{"compound": "TlCdAsTe3", "space_group": "#160", "method": "HSE06 with spin-orbit coupling", "proportion of conduction band edge spin polarization along one axis, HSE06 hybrid functional [%]": 50, "HSE06 spin splitting at the conduction band minimum [meV]": 54, "HSE06+SOC band gap [eV]": 0.28, "HSE06 spin-splitting energy ΔE at the VBM [meV]": 115, "Rashba spin-orbit coupling parameter at the bottom of the conduction band in HSE06 [eV Å]": 1.51, "overall single-axis fraction of the CBM spin texture (HSE06) [%]": 50}